Calculated properties

According to TASK, MgZnSe2 (R3m) (+2.4% biaxial strain in the (10-10) plane) has a theoretical band gap E$_g$ of 3.0 eV.

At the HSE06 level, Cs$_2$KTl$_3$Cl$_6$ (C2/m) shows a theoretical band gap E$_g$ of 4.5 eV.

At the r²SCAN level, SrTe$_3$O$_8$ (P4$_2$/m) shows a theoretical band gap E$_g$ of 3.0 eV.

According to HSE06+D3, Cd2(OH)SCl (No. 166) has a theoretical band gap E$_g$ of 1.9 eV.